According to DFT-r2SCAN, Sr<sub>2</sub>MgPuS<sub>5</sub> (No. 36) has an energy of formation of -2.04 eV/atom.

According to HSE06 + spin-orbit coupling, electrons in NaYS2 (R-3m) has a Seebeck coefficient at 300 K (doping 1e+18 per cm³) of -534 μV/K, a Seebeck coefficient at 300 K (doping 1e+19 per cm³) of -337 μV/K, a Seebeck coefficient at 300 K (doping 1e+20 per cm³) of -155 μV/K and a Seebeck coefficient at 300 K (doping 1e+21 per cm³) of -42 μV/K.